Computed values

Crystal & Symmetry & Case & Theory & Remark & Specific surface energy [J m⁻²] \\
\hline
ZnBa$_2$F$_6$(103) & I4/mmm, #139 & terminated by a half layer of F, with F and F beneath & DFT (r2SCAN) & - & 0.42 \\
AlNi$_2$La$_2$(001) & C2/c, #15 & terminated by a half layer of Ni, with La beneath & DFT (r2SCAN) & - & 1.15 \\
Nb$_3$TaN$_5$(10$\bar{3}$) & Cm, #8 & - & DFT (PBEsol) & - & 1.56 \\
Ga$_5$Ag$_2$Mg$_4$(10$\bar{2}$) & P2/m, #10 & - & DFT (r2SCAN) & - & 0.83 \\
BiY$_2$Te$_3$(110) & P$\bar{4}$m2, #115 & - & r²SCAN+rVV10 & - & 0.56 \\
Ti$_2$Hf$_2$N$_3$(001) & C2/m, #12 & 5.1 Å film & SevenNet-0 (machine-learned potential) & - & 1.52 \\
HgTlCl$_3$(010) & Pnma, #62 & - & r²SCAN+rVV10 & - & 0.28 \\
AuNi$_2$La$_2$(110) & Cmmm, #65 & 11.3 Å film & hybrid DFT (HSE06) & doubtful: it includes the strain energy of another functional's geometry & 1.14 \\